We ran PET-MAD-S 1.6 (machine-learned potential) on Cs2GeCl6 in Fm-3m and found that its unit-cell volume (36 atoms) is 1099 Å³.

When CdAl2Se4 in Fd-3m is calculated with r²SCAN, the unit-cell volume (Z = 8) is 1282 Å³ and the volume per atom is 22.90 Å³.

When Cd2OS in P3m1 is calculated with optB86b-vdW, the unit-cell volume (4 atoms) is 82.91 Å³.

We ran r²SCAN on Ta11Mo2Ni6 in Cmmm and found that its unit-cell volume is 584.1 Å³ and its number of atoms in the cell is 38.

When Sc6Ni2Rh in Immm is calculated with r²SCAN, the unit-cell volume is 679.7 Å³ and the number of atoms in the cell is 36.

We ran PBEsol on Mo4AlPt3 in Amm2 and found that its unit-cell volume is 238.7 Å³ and its number of atoms in the cell is 16.

We ran PET-OMat-S (machine-learned potential) on FeCoPtNi in Pmmm and found that its unit-cell volume (Z = 1) is 49.57 Å³.

When InSnSbO6 in P312 is calculated with HSE06, the unit-cell volume (9 atoms) is 109.6 Å³.

We ran PET-MAD-S 1.6 (machine-learned potential) on ScIn2AlN4 in Pm and found that its unit-cell volume is 111.0 Å³, its number of formula units Z is 1 and its volume per atom is 13.88 Å³.

We ran HSE12s on AlB2-type YB2 in P6/mmm and found that its unit-cell volume (3 atoms) is 36.02 Å³.

We ran r2SCAN+rVV10 on KLaTiO4 in P4/nmm and found that its unit-cell volume is 196.2 Å³ and its number of formula units Z is 2.

We ran r²SCAN on BeSiSb2 in I-42d and found that its unit-cell volume is 393.1 Å³ and its number of atoms in the cell is 16.

We ran r²SCAN on Ga3AlAs4 in Cm and found that its unit-cell volume (16 atoms) is 365.0 Å³.

We ran PBEsol on ordered Hf0.75Ti0.25Pd3 in P-3m1 and found that its unit-cell volume (16 atoms) is 243.8 Å³.

We ran PBE on WP2 in C2/m and found that its unit-cell volume (12 atoms) is 178.2 Å³.

We ran r²SCAN on MoIrRu3Ni3 in P-4m2 and found that its unit-cell volume (Z = 1) is 102.1 Å³.